Task: estimate the GGA-PBEsol result for PdSeTe (No. 29).
Answer: unit-cell volume (Z = 4) 256.6 Å³ and volume per atom 21.39 Å³

Q: What does SevenNet-0 (machine-learned potential) give for Ce4AuPdCu2 (Pmmm) (remark: doubtful: it relaxed to a cell whose proportions differ from the given one's by over 8%)?
A: The conventional cell volume (Z = 1) is 177.2 Å³.

Task: estimate the r2SCAN+rVV10 result for potassium copper tin chloride (KCuSnCl6) (No. 163).
Answer: unit cell volume 484.2 Å³, number of atoms in the cell 18 and volume per atom 26.90 Å³

Task: estimate the PET-MAD-S 1.6 (machine-learned potential) result for InBP2 (No. 156).
Answer: cell volume (Z = 1) 72.53 Å³

Task: estimate the r2SCAN meta-GGA result for intermetallic ScTiRu2 (No. 225).
Answer: cell volume (Z = 4) 244.0 Å³

Task: estimate the r2SCAN meta-GGA result for Tl2AgAuHfTe4 (Pccm).
Answer: cell volume V 595.8 Å³ and number of atoms in the cell 18

Task: estimate the MS-B86bl result for CdZnSSe (No. 156).
Answer: unit cell volume 295.7 Å³ and number of atoms in the cell 12

Task: estimate the r2SCAN+rVV10 result for sodium gallium selenide (NaGaSe2) (No. 43).
Answer: volume of the conventional unit cell (32 atoms) 798.7 Å³ and volume per atom 24.96 Å³

Q: What does MACE-MPA-0 (machine-learned potential) give for Ba2Au4ZnGaIn2 (No. 21)?
A: The volume of the conventional unit cell (20 atoms) is 510.1 Å³ and the volume per atom is 25.50 Å³.

Task: estimate the r2SCAN meta-GGA result for TlPN2 (No. 122).
Answer: unit cell volume 207.7 Å³ and number of atoms in the cell 16

Task: estimate the PBE+D3(BJ) result for Ga2PSb (No. 115).
Answer: conventional cell volume 98.06 Å³ and number of formula units Z 1

Task: estimate the PET-OMat-S (machine-learned potential) result for HfGeSi4N8 (No. 6).
Answer: unit cell volume 167.9 Å³ and number of formula units Z 1